Within DFT-r2SCAN, AlZn2Zr2 [I4/mmm, tetragonal] is found to have a cell volume of 177.4 Å³, a number of formula units Z of 2 and a volume per atom of 17.74 Å³.
YGd2O3ClF2 [P-3m1, trigonal] was studied in r2SCAN+rVV10, where its cell volume equals 279.0 Å³, its number of atoms in the cell equals 18 and its volume per atom equals 15.50 Å³.
Within DFT-HSE06, W2Sc2BC2 [P1, triclinic] is found to have a cell volume of 185.5 Å³, a number of formula units Z of 2 and a volume per atom of 13.25 Å³.
Ti2P [Pnma, orthorhombic] was studied in DFT-r2SCAN, where its cell volume (12 atoms) equals 176.7 Å³.
Within DFT-PBEsol, ordered Mg1.5Hg0.5Ag [P4/mmm, tetragonal] is found to have a cell volume of 110.8 Å³ and a number of atoms in the cell of 6.
Within DFT-PBE, In2Ga3As5 [R3m] is found to have a cell volume (hexagonal axes) of 783.0 Å³ and a number of atoms in the cell of 30.
BeS (beryllium sulphide) [P42/mnm, tetragonal] was studied in DFT-r2SCAN, where its cell volume (8 atoms) equals 121.1 Å³.
TaW3S4Se4 [P3m1, trigonal] was studied in PBE+D3(BJ), where its cell volume equals 227.0 Å³ and its number of formula units Z equals 1.
Within DFT-r2SCAN, InCr4GeC2 [P-6m2, hexagonal] is found to have a cell volume (Z = 1) of 102.1 Å³.
Within DFT-r2SCAN, Cs4Rb8Cu12SbO4(AsO4)7 [R3m] is found to have a cell volume (hexagonal axes) of 3519 Å³ and a number of atoms in the cell of 192.
Within r2SCAN+rVV10, Au2AgTiP5 [Pmmm, orthorhombic] is found to have a cell volume of 166.1 Å³ and a number of atoms in the cell of 9.
Within PBEsol+D3, MgCaS2 [R-3m] is found to have a cell volume (hexagonal axes) of 235.2 Å³ and a number of atoms in the cell of 12.
CuPtNi [P4/nmm, tetragonal] was studied in DFT-r2SCAN, where its cell volume (Z = 2) equals 75.24 Å³ and its volume per atom equals 12.54 Å³.
RuV3O8 [Cmmm] was studied in DFT-PBEsol, where its cell volume equals 232.6 Å³ and its number of formula units Z equals 2.
δ-tungsten(VI) oxide was studied in r2SCANh, where its cell volume equals 427.2 Å³, its number of atoms in the cell equals 32 and its volume per atom equals 13.35 Å³.
MgHfZrPd [P4mm] was studied in DFT (LDA), where its cell volume equals 75.26 Å³ and its number of formula units Z equals 1.